compound	symmetry	experimental value	theory	result
Ti2Ni5Ir	No. 55	-	r2SCAN meta-GGA	energy above the convex hull 6 meV atom⁻¹; E_coh 5.49 eV per atom; density of states at the Fermi level 0.54 per eV per atom; bare linear specific-heat coefficient γb 10.16 mJ/(mol K²); D_calc 10.11 g/cc; formation energy per atom including spin-orbit coupling -0.519 eV per atom
BaMg2Pt3	No. 191	-	r2SCAN meta-GGA	energy above the convex hull 98 meV atom⁻¹; E_coh 4.56 eV per atom; density of states at the Fermi level 0.38 per eV per atom; bare linear specific-heat coefficient γb 5.34 mJ/(mol K²); D_calc 10.6 g/cc; formation energy per atom including spin-orbit coupling -0.772 eV per atom
CaAu3Ga2	C2/m	-	r2SCAN meta-GGA	energy above the convex hull 22 meV atom⁻¹; E_coh 3.53 eV per atom; density of states at the Fermi level 0.31 per eV per atom; bare linear specific-heat coefficient γb 4.38 mJ/(mol K²); D_calc 10.78 g/cc; formation energy per atom including spin-orbit coupling -0.539 eV per atom
simple cubic BaBiO3	-	BaBiO3 (orthorhombic): density = 7.88 g/cm³	r2SCAN meta-GGA	energy above the convex hull 27 meV atom⁻¹; E_coh 4.54 eV per atom; density of states at the Fermi level 0.16 per eV per atom; bare linear specific-heat coefficient γb 1.85 mJ/(mol K²); D_calc 7.85 g/cc; formation energy per atom including spin-orbit coupling -1.870 eV per atom
A15 V3Ni	-	-	r2SCAN meta-GGA	energy above the convex hull 0.0 meV atom⁻¹; E_coh 4.84 eV per atom; density of states at the Fermi level 0.96 per eV per atom; bare linear specific-heat coefficient γb 9.08 mJ/(mol K²); D_calc 7.03 g/cc
HfRh3Si2	No. 12	-	r2SCAN meta-GGA	energy above the convex hull 75 meV atom⁻¹; E_coh 6.26 eV per atom; density of states at the Fermi level 0.47 per eV per atom; bare linear specific-heat coefficient γb 6.72 mJ/(mol K²); D_calc 10.06 g/cc; formation energy per atom including spin-orbit coupling -0.923 eV per atom
CrIrTe	No. 38	-	r2SCAN+rVV10	energy above the convex hull 139 meV atom⁻¹; E_coh 4.84 eV per atom; density of states at the Fermi level 0.44 per eV per atom; bare linear specific-heat coefficient γb 3.09 mJ/(mol K²); D_calc 10.01 g/cc; formation energy per atom including spin-orbit coupling -0.216 eV per atom
FeIr2	No. 164	-	r2SCAN meta-GGA	energy above the convex hull 95 meV atom⁻¹; E_coh 6.35 eV per atom; density of states at the Fermi level 1.10 per eV per atom; bare linear specific-heat coefficient γb 7.80 mJ/(mol K²); D_calc 17.87 g/cc; formation energy per atom including spin-orbit coupling -0.056 eV per atom
In6IrCl10	No. 2	-	r2SCAN+rVV10	energy above the convex hull 43 meV atom⁻¹; E_coh 3.31 eV per atom; density of states at the Fermi level 0.14 per eV per atom; bare linear specific-heat coefficient γb 5.8 mJ/(mol K²); D_calc 4.37 g/cc; formation energy per atom including spin-orbit coupling -1.156 eV per atom
Er2Fe17C3	No. 166	-	r2SCAN meta-GGA	energy above the convex hull 48 meV atom⁻¹; density of states at the Fermi level 0.52 per eV per atom; bare linear specific-heat coefficient γb 27.1 mJ/(mol K²); D_calc 8.06 g/cc; μ_net without 4f moments 41.82 μB per formula unit
SrCu2GaF8	No. 2	-	r2SCAN meta-GGA	energy above the convex hull 103 meV atom⁻¹; E_coh 4.25 eV per atom; density of states at the Fermi level 0.52 per eV per atom; bare linear specific-heat coefficient γb 14.6 mJ/(mol K²); D_calc 4.53 g/cc
CrFeAs2	No. 58	-	r2SCAN meta-GGA	energy above the convex hull 45 meV atom⁻¹; E_coh 3.68 eV per atom; density of states at the Fermi level 0.49 per eV per atom; bare linear specific-heat coefficient γb 4.60 mJ/(mol K²); D_calc 6.66 g/cc
Y2CoIrSi4	No. 38	-	r2SCAN meta-GGA	energy above the convex hull 22 meV atom⁻¹; E_coh 5.72 eV per atom; density of states at the Fermi level 0.41 per eV per atom; bare linear specific-heat coefficient γb 7.68 mJ/(mol K²); D_calc 6.62 g/cc; formation energy per atom including spin-orbit coupling -0.867 eV per atom
Ba10Al3Ge7	No. 193	density = 4.77 g/cm³ (direct density measurement)	r2SCAN meta-GGA	energy above the convex hull 0.0 meV atom⁻¹; E_coh 3.55 eV per atom; density of states at the Fermi level 0.25 per eV per atom; bare linear specific-heat coefficient γb 12.0 mJ/(mol K²); D_calc 4.72 g/cc
NbCrIr2	No. 123	-	r2SCAN meta-GGA	energy above the convex hull 25 meV atom⁻¹; E_coh 6.51 eV per atom; density of states at the Fermi level 0.40 per eV per atom; bare linear specific-heat coefficient γb 3.80 mJ/(mol K²); D_calc 14.79 g/cc; formation energy per atom including spin-orbit coupling -0.463 eV per atom
SrPt2SnSb	P4/nmm	-	r2SCAN meta-GGA	energy above the convex hull 27 meV atom⁻¹; E_coh 4.66 eV per atom; density of states at the Fermi level 0.42 per eV per atom; bare linear specific-heat coefficient γb 4.95 mJ/(mol K²); D_calc 10.33 g/cc; formation energy per atom including spin-orbit coupling -0.839 eV per atom
CsTlPdF6	No. 74	-	r2SCAN meta-GGA	energy above the convex hull 86 meV atom⁻¹; E_coh 3.36 eV per atom; density of states at the Fermi level 0.18 per eV per atom; bare linear specific-heat coefficient γb 3.87 mJ/(mol K²); D_calc 5.50 g/cc; formation energy per atom including spin-orbit coupling -1.991 eV per atom
Mg3Ag12Al	No. 123	-	r2SCAN meta-GGA	energy above the convex hull 15 meV atom⁻¹; E_coh 2.80 eV per atom; density of states at the Fermi level 0.27 per eV per atom; bare linear specific-heat coefficient γb 10.2 mJ/(mol K²); D_calc 8.38 g/cc
RhZn3	No. 221	-	r2SCAN meta-GGA	energy above the convex hull 25 meV atom⁻¹; E_coh 2.82 eV per atom; density of states at the Fermi level 0.47 per eV per atom; bare linear specific-heat coefficient γb 4.44 mJ/(mol K²); D_calc 9.24 g/cc
YSc	No. 51	-	r2SCAN meta-GGA	energy above the convex hull 30 meV atom⁻¹; E_coh 4.04 eV per atom; density of states at the Fermi level 0.84 per eV per atom; bare linear specific-heat coefficient γb 3.98 mJ/(mol K²); D_calc 3.80 g/cc
CuMnHfS4	Imma	-	r2SCAN meta-GGA	energy above the convex hull 2 meV atom⁻¹; E_coh 4.79 eV per atom; density of states at the Fermi level 0.08 per eV per atom; bare linear specific-heat coefficient γb 1.40 mJ/(mol K²); D_calc 5.29 g/cc; formation energy per atom including spin-orbit coupling -1.178 eV per atom
Ti2NbSn	No. 63	-	r2SCAN meta-GGA	energy above the convex hull 0.0 meV atom⁻¹; E_coh 5.12 eV per atom; density of states at the Fermi level 0.87 per eV per atom; bare linear specific-heat coefficient γb 8.24 mJ/(mol K²); D_calc 7.09 g/cc; formation energy per atom including spin-orbit coupling -0.358 eV per atom
La3MgAl2O9	No. 164	-	r2SCAN meta-GGA	energy above the convex hull 77 meV atom⁻¹; E_coh 6.44 eV per atom; density of states at the Fermi level 0.42 per eV per atom; bare linear specific-heat coefficient γb 14.8 mJ/(mol K²); D_calc 6.30 g/cc
Rh2CuB	Cmcm	-	r2SCAN meta-GGA	energy above the convex hull 0.0 meV atom⁻¹; E_coh 5.50 eV per atom; density of states at the Fermi level 0.67 per eV per atom; bare linear specific-heat coefficient γb 6.28 mJ/(mol K²); D_calc 10.08 g/cc
Tl4AgPu3S8	No. 166	-	r2SCAN+rVV10	energy above the convex hull 41 meV atom⁻¹; E_coh 4.21 eV per atom; density of states at the Fermi level 0.56 per eV per atom; bare linear specific-heat coefficient γb 21.1 mJ/(mol K²); D_calc 7.77 g/cc; formation energy per atom including spin-orbit coupling -1.158 eV per atom
PdPt4Sb2	P4/mmm	-	r2SCAN meta-GGA	energy above the convex hull 57 meV atom⁻¹; E_coh 4.83 eV per atom; density of states at the Fermi level 0.46 per eV per atom; bare linear specific-heat coefficient γb 7.56 mJ/(mol K²); D_calc 15.15 g/cc; formation energy per atom including spin-orbit coupling -0.230 eV per atom
Ta4GeC2S	No. 187	-	r2SCAN meta-GGA	energy above the convex hull 71 meV atom⁻¹; E_coh 7.40 eV per atom; density of states at the Fermi level 0.38 per eV per atom; bare linear specific-heat coefficient γb 7.20 mJ/(mol K²); D_calc 12.75 g/cc; formation energy per atom including spin-orbit coupling -0.664 eV per atom
Rb2ThPaTe4	No. 10	-	r2SCAN+rVV10	energy above the convex hull 47 meV atom⁻¹; E_coh 4.37 eV per atom; density of states at the Fermi level 0.54 per eV per atom; bare linear specific-heat coefficient γb 10.16 mJ/(mol K²); D_calc 6.35 g/cc; formation energy per atom including spin-orbit coupling -1.247 eV per atom
Cr2Ir3B5	No. 44	-	r2SCAN meta-GGA	energy above the convex hull 42 meV atom⁻¹; E_coh 6.21 eV per atom; density of states at the Fermi level 0.31 per eV per atom; bare linear specific-heat coefficient γb 7.3 mJ/(mol K²); D_calc 12.24 g/cc; formation energy per atom including spin-orbit coupling -0.278 eV per atom
YbBO2(OH)	No. 14	-	r2SCAN meta-GGA	energy above the convex hull 134 meV atom⁻¹; E_coh 5.67 eV per atom; density of states at the Fermi level 0.10 per eV per atom; bare linear specific-heat coefficient γb 1.38 mJ/(mol K²); D_calc 6.01 g/cc; formation energy per atom including spin-orbit coupling -2.475 eV per atom
V3Co4B7	Cmcm	-	r2SCAN meta-GGA	energy above the convex hull 80 meV atom⁻¹; E_coh 5.93 eV per atom; density of states at the Fermi level 0.55 per eV per atom; bare linear specific-heat coefficient γb 18.3 mJ/(mol K²); D_calc 6.57 g/cc
Ba3Bi2ScO9	No. 164	-	r2SCAN meta-GGA	energy above the convex hull 25 meV atom⁻¹; E_coh 5.11 eV per atom; density of states at the Fermi level 0.14 per eV per atom; bare linear specific-heat coefficient γb 4.8 mJ/(mol K²); D_calc 7.33 g/cc; formation energy per atom including spin-orbit coupling -2.361 eV per atom